Simulation summary

Task: estimate the MS2 result for L12 Zr3Al.
Answer: total magnetic moment 0.00 μB/formula unit